formula, system, method, a-axis lattice thermal conductivity [W/(m·K)], κL along b [W/(m·K)], lattice thermal conductivity along [001] [W/(m·K)], experiment
gamma-tellurium dioxide, calculated at 300 K, DFT (r2SCAN), 2.9, 2.4, 2.4, "TeO2 (paratellurite, P41212): thermal conductivity 3 W/(m K) (in the basal plane), thermal conductivity 3 W/(m K) (single crystal)"